{"formula": "GaP", "xc": "PET-MAD-S 1.6 (machine-learned potential)", "conventional cell volume [Å³]": 161.7, "number of atoms in the cell": 8, "volume per atom [Å³]": 20.22}
{"formula": "Mg4CoNiO6", "sg": "C2/m", "xc": "HSE03", "cell volume (Z = 2) [Å³]": 223.4}